DFT results

Compound	Symmetry	Theory	Enthalpy of formation [eV per atom]	lab value
BaZnB2O5	C2	r²SCAN+rVV10	-2.6	-
CaAl2Ge2	P-3m1	PBE+D3(BJ)	-0.4	-
VSeS	P3m1	DFT (r2SCAN)	-0.9	-
selenium	P-3m1	DFT (PBE)	0.2	Se (amorphous, vitreous): formation enthalpy = 5 kJ/mol (298 K)